Simulation summary

At the r2SCAN+rVV10 level, KCuSnCl6 (P-31c) shows an enthalpy of formation of -1.33 eV atom⁻¹.
According to PET-OMat-S (machine-learned potential), NaAuBaTe2 (P2/c) has an enthalpy of formation of -1.04 eV atom⁻¹.
At the r2SCAN+rVV10 level, Sc4SeBr6 (Pbam) shows an enthalpy of formation of -1.79 eV atom⁻¹.
At the DFT (r2SCAN) level, MnCo4Ga3 (Pmmm) shows an enthalpy of formation of -0.20 eV atom⁻¹.
At the SevenNet-0 (machine-learned potential) level, K2Cu3Ge5O14 (P-1) shows an enthalpy of formation of -1.47 eV atom⁻¹.
At the DFT (r2SCAN) level, SrZr2VN5 (P2_1) shows an enthalpy of formation of -1.49 eV atom⁻¹.
According to SOGGA, CoCu6Al (P4/mmm) (remark: doubtful: it includes the strain energy of another functional's geometry) has an enthalpy of formation of -0.03 eV atom⁻¹.
According to hybrid DFT (HSE06), ZnSi36C36 (P-3m1) has an enthalpy of formation of -0.25 eV atom⁻¹.
According to hybrid DFT (HSE06), K8Bi3Ta5O24 (Pm-3m) has an enthalpy of formation of -2.09 eV atom⁻¹.
According to r2SCAN+rVV10, Ba8P5At (I-4) has an enthalpy of formation of -1.37 eV atom⁻¹.
At the DFT (r2SCAN) level, Sr2Pt12Ge7 (P-6) shows an enthalpy of formation of -0.61 eV atom⁻¹.
At the optPBE-vdW level, Ba2WGaO6 (Fm-3m) shows an enthalpy of formation of -2.62 eV atom⁻¹.
At the DFT (r2SCAN) level, K2LiMnH6 (Fm-3m) shows an enthalpy of formation of -0.24 eV atom⁻¹.
At the r2SCAN+D3(BJ) level, Zr3S5Te (P31m) shows an enthalpy of formation of -1.73 eV atom⁻¹.
According to hybrid DFT (HSE06), LiMgSeH (R-3m) has an enthalpy of formation of -0.83 eV atom⁻¹.
According to r2SCAN+U, MnAmO3 (Pnma) has an enthalpy of formation of -2.71 eV atom⁻¹.
At the DFT (r2SCAN) level, Fe6PtPdAg2 (P4mm) shows an enthalpy of formation of 0.07 eV atom⁻¹.
At the DFT (r2SCAN) level, CsScHf3Zr8N16 (P-3m1) shows an enthalpy of formation of -1.62 eV atom⁻¹.
According to rVV10, K2NiF4-type Ba2ZrS4 has an enthalpy of formation of -2.03 eV atom⁻¹.
At the hybrid DFT (HSE06) level, ZnTiN2 (P3m1) (remark: doubtful: it includes the strain energy of another functional's geometry) shows an enthalpy of formation of -0.93 eV atom⁻¹.
At the r2SCAN+rVV10 level, InI2Br (P-1) shows an enthalpy of formation of -0.74 eV atom⁻¹.
According to optB88-vdW, Zr2CdN (Cmcm) has an enthalpy of formation of -1.13 eV atom⁻¹.
At the mBEEF level, Sc2Pd2PBiO2 (P4mm) (remark: doubtful: it includes the strain energy of another functional's geometry) shows an enthalpy of formation of -1.79 eV atom⁻¹.
According to r2SCAN+U, Cu2NiF8 (P2_1) has an enthalpy of formation of -1.83 eV atom⁻¹.